Compound	Space group	Method	Remark	Refractive index	Birefringence	measured
Ba6 Ga2 Mg2 O30 Os1 Sr4 Ta2 W3	Immm	r2SCAN+U, of the electrons alone, at long wavelengths	-	2.519	0.748	-
B1 NaBr	-	B3LYP	of the electrons alone, at long wavelengths	1.63	0.000	refractive index = 1.641 (NaCl type, at 589 nm, 291 K)
rhombohedral perovskite PrAlO₃	-	RPBE	of the electrons alone, at long wavelengths	2.14	0.0283	-
1T-ZrS₂	P3̄m1	LDA	of the electrons alone, at long wavelengths	3.36	0.894	refractive index = 1.74 (at 589 nm, least principal value)
rock-salt KCl	Fm-3m	r2SCAN0	of the electrons alone, at long wavelengths	1.48	0.000	refractive index = 1.48 (293 K)
Fe3 K1 Nb1 O12 Ti3	R3	HSE06, on the structure from r2SCAN+U, of the electrons alone, at long wavelengths	-	2.389	0.035	-
halite (NaCl)	-	revPBE+D3	of the electrons alone, at long wavelengths	1.58	0.000	refractive index = 1.544 (rocksalt, white light)